With PET-OMAD-S (machine-learned potential), we obtain for YZn2Al3 (space group P6/mmm) a cell volume of 106.3 Å³ and a number of formula units Z of 1.

Calculations on rhombohedral GaHf3N2 (space group R3m) with DFT-r2SCAN yield a unit cell volume (hexagonal axes) of 256.3 Å³ and a number of formula units Z of 3.

Calculations on tetragonal WTaNbRu3 (space group P4mm) with DFT-PBEsol yield a cell volume V (6 atoms) of 91.52 Å³.

Calculations on monoclinic In3GaTe2SeS (space group Cm) with r²SCAN+rVV10 yield a conventional cell volume of 500.9 Å³, a number of formula units Z of 2 and a volume per atom of 31.30 Å³.

Calculations on zinc telluride with optB86b-vdW yield a volume of the unit cell (8 atoms) of 230.3 Å³ and a volume per atom of 28.79 Å³.

Calculations on trigonal ordered WS0.25Te1.75 (space group P3m1) with r²SCAN+rVV10 yield a volume of the unit cell (12 atoms) of 295.1 Å³.

Calculations on BiOCl (space group R-3m) with r²SCAN+rVV10 yield a cell volume V (hexagonal axes) of 381.6 Å³ and a number of atoms in the cell of 18.

Calculations on trigonal CuBe4 (space group P-3m1) with DFT-r2SCAN yield a unit-cell volume (Z = 1) of 44.55 Å³ and a volume per atom of 8.910 Å³.